Simulation summary

* Pd3Cu2In2 (R-3m, no. 166), (0001)-plane biaxial strain: +1%: DFT-LDA density of states within about 0.2 eV of the Fermi level 0.364 states/eV per atom
* SrCuSb (P-6m2, no. 187), at the lattice parameters of SrPtSb: DFT (PBEsol) density of states within about 0.2 eV of the Fermi level 0.229 states/eV per atom, mean Fermi velocity 3.654 10⁵ m/s, Drude plasma energy (mean over directions) 1.900 eV, Drude plasma energy (in the basal plane) 2.096 eV, Drude plasma energy (along c) 1.429 eV, resistivity times mean free path, ρλ (mean over directions) 63.92 10⁻¹⁶ Ω m²
* vanadium(IV) oxide(R), under 10 GPa: BEEF-vdW density of states within about 0.2 eV of the Fermi level 0.489 states/eV per atom, spin polarisation near the Fermi level 98.59 %, largest spin moment on one atom 1.058 μB
* NbMnPt2 (I4/mmm, no. 139): DFT (r2SCAN) (remark: not the ground state) density of states within about 0.2 eV of the Fermi level 0.533 states/eV per atom, mean Fermi velocity 4.772 10⁵ m/s, spin polarisation near the Fermi level -34.77 %, largest spin moment on one atom 3.714 μB
* La3Si4Sn2 (C2/m): WC density of states within about 0.2 eV of the Fermi level 0.559 states/eV per atom
* Ta2W2Cu (C2/m, no. 12): DFT (r2SCAN) density of states within about 0.2 eV of the Fermi level 0.801 states/eV per atom
* L12 Pt3Sn: mBEEF density of states within about 0.2 eV of the Fermi level 0.296 states/eV per atom, mean Fermi velocity 3.363 10⁵ m/s
* Hf2Rh2Zn (Immm, no. 71): DFT (r2SCAN) density of states within about 0.2 eV of the Fermi level 0.676 states/eV per atom
* CoNiFe6 (Cmmm, no. 65): hybrid DFT (HSE06) density of states within about 0.2 eV of the Fermi level 0.390 states/eV per atom, spin polarisation near the Fermi level -51.82 %, largest spin moment on one atom 2.972 μB
* BaCo2N2 (I4/mcm), (101) surface, 10.0 Å film: DFT (PBEsol) density of states within about 0.2 eV of the Fermi level 0.486 states/eV per atom
* V3Ag (Cmmm, no. 65), at the lattice parameters of Mo3Ag: DFT-LDA density of states within about 0.2 eV of the Fermi level 1.212 states/eV per atom, mean Fermi velocity 2.524 10⁵ m/s
* La2AsSe (I41/amd, no. 141): hybrid DFT (HSE06) density of states within about 0.2 eV of the Fermi level 0.325 states/eV per atom